Simulation summary

r2SCAN+rVV10 predicts that C₈H₈Cl₂CoN₄ (space group No. 98) has an average Co Bader charge of 1.30 e, an average C Bader charge of 0.56 e, an average N Bader charge of -1.34 e, an average H Bader charge of 0.13 e and an average Cl Bader charge of -0.72 e.
r2SCAN meta-GGA gives Rb₂Li₂SiO₄ (space group No. 2) a single-crystal elastic constant C11 of 121 GPa, a single-crystal elastic constant C12 of 19.8 GPa, a single-crystal elastic constant C13 of 37.7 GPa, a single-crystal elastic constant C22 of 106 GPa, a single-crystal elastic constant C23 of 37.5 GPa and a single-crystal elastic constant C33 of 61.7 GPa.
r2SCAN meta-GGA predicts that Y₃ScAs₄ (space group No. 13) has an Y 4d partial density of states at the Fermi level per eV per Y atom of 0.088, a Sc 3d partial density of states at the Fermi level per eV per Sc atom of 0.087, an As 4s partial density of states at the Fermi level per eV per As atom of 0.00 and an As 4p partial density of states at the Fermi level per eV per As atom of 0.068.
r2SCAN meta-GGA predicts that K2C3O3N3H (space group Cmcm) has a shear modulus μ of 15.0 GPa, a Young's modulus of 39.3 GPa, a Poisson's ratio (μ) of 0.31, a mass density of 2.30 g/cm³, a bulk modulus of 29.6 GPa and a universal anisotropy index A^U of 6.4.
r2SCAN meta-GGA gives Nb₃Rh₂Pt₃ (space group No. 47) an intensity reflection coefficient at 450 nm of 61 %, an intensity reflection coefficient at 550 nm of 63 %, an intensity reflection coefficient at 633 nm of 65 % and an intensity reflection coefficient at 650 nm of 65 %.
DD-RSH-CAM gives an O-on-N antisite defect in Zn₂AlO₂N (space group No. 36) a charge-state transition level (0/+1) referenced to the VBM of 4.36 eV and a charge-state transition level (0/+1) under the CBM of 0.05 eV.
SevenNet-0 (machine-learned potential) predicts that RuPtO₄ (space group No. 65) (at 2 GPa) has a frequency of the lowest Γ-point optical mode (negative values denote imaginary frequencies) of 101.4 cm-1.
r2SCAN+rVV10 with HSE06 band edges predicts that SrBi₂O₄(100) [C2/m] on RbNdS₂(10-14) [R-3m] (remark: 4f levels left out) has a band offset VBM(SrBi₂O₄) − VBM(RbNdS₂) of -0.38 eV and a band offset CBM(SrBi₂O₄) − CBM(RbNdS₂) of 0.08 eV.
PET-OMat-S (machine-learned potential) predicts that Ta₂VWC₃ (space group No. 8) has a bulk elastic modulus of 264 GPa.
DFT (PBEsol) predicts that MgGeN₂ (space group No. 166) has a volume per atom of 9 Å3/atom.
SevenNet-l3i5+D3(BJ) (machine-learned potential) predicts that Rb2AgNbO4 (space group I-42m) has an E_form of -1.7 eV/atom.
DFT (PBEsol) gives MgIrZn (space group No. 74) a density of states within about 0.2 eV of the Fermi energy of 0.574 states/eV per atom, a Voigt–Reuss–Hill shear modulus of 66.24 GPa, a polycrystalline Young's modulus (Hill) of 172.0 GPa, a Drude plasma energy ħω_p averaged over directions of 4.938 eV, a directionally averaged resistivity–mean free path product of 11.66 10⁻¹⁶ Ω m² and a Poisson's ratio (Voigt–Reuss–Hill average) of 0.298.
r2SCAN+rVV10 gives P63/mmc LiNbO2(0001) on R-3 ZnPdF6(0001) an ideal work of separation of 2.92 J/m^2, a shortest nearest-neighbour distance across the interface of 1.80 Å and an interfacial dipole of -7.03 eV.
r2SCAN+U gives RbNpO₂(NO₃)₃ (space group No. 167) a magnitude of the Np spin magnetic moment with spin-orbit coupling of 0.73 μB and a net μ_spin (SOC) of 0.94 μB per formula unit.
r2SCAN meta-GGA predicts that Na₄Li₅(BO₃)₃ (space group No. 15) (at 300 K) has a phonon frequency at which cumulative κ_lat reaches 50% of the total of 66 cm-1 and a phonon frequency at which cumulative κ_lat reaches 90% of the total of 213 cm-1.
r2SCAN+rVV10 gives CdMnTe₂ (space group No. 115) a volume per atom of 33 Å3/atom.
r2SCAN+U predicts that Mg₂NiO₃ (space group No. 71) has an energy above the convex hull of 3 meV atom⁻¹ and a mass density of 4.66 g/cm³.
r2SCAN meta-GGA predicts that CrNi₇ (space group No. 225) has an intensity reflection coefficient at 450 nm of 56 %, an intensity reflection coefficient at 550 nm of 65 %, an intensity reflection coefficient at 633 nm of 67 % and an intensity reflection coefficient at 650 nm of 68 %.
r2SCAN meta-GGA gives Ba₂Zn₆Ga₃ (space group No. 189) a density of electronic states at ε_F of 0.45 per eV per atom.
r2SCAN meta-GGA predicts that Ca₂PdZn₂ (space group No. 71) has an a-axis resistivity at 300 K of 16 μΩ·cm, a b-axis resistivity at 300 K of 17 μΩ·cm and a resistivity parallel to c at 300 K of 31 μΩ·cm.
r2SCAN meta-GGA predicts that NbPt₂Be (space group No. 123) has a η of the EFG at Nb of 0.00 and an EFG V_zz (Be) of -0.01 ×10²¹ V/m².
r2SCAN+rVV10 gives YInTe₂ (space group No. 160) a density of states at the Fermi energy including spin-orbit interaction of 0.005 per eV per atom.
r2SCAN meta-GGA gives ordered Rb₁.₅Na₀.₅CrO₄ (space group No. 164) an energy above the convex hull of 0.0 meV atom⁻¹, a cohesive energy per atom of 4.50 eV/atom and a mass density of 3.57 g/cm³.
HSE06 hybrid DFT predicts that BaCa₃Si₁₀O₆N₁₂ (space group No. 1) has an electronic dielectric constant of 3.56, a refractive index of 1.89, a linear birefringence of 0.047, a below-bandgap Fresnel reflectance of 0.094 and an electronic contribution to the polarizability of 42.4 Å³ per formula unit.